Simulation summary

Calculations on BaNiReO6 (C2) with r²SCAN+U yield a magnetisation μ_0M of 0.090 T.
With r²SCAN+rVV10, we obtain for CuGeO3 (C2/m) (absolute temperature 600 K) a third-order force as a percentage of the second-order force for classical thermal displacements of 23, a four-phonon percentage of the total scattering rate of heat-carrying phonons of 12 and a percentage contribution of tunneling to thermal conductivity of 6.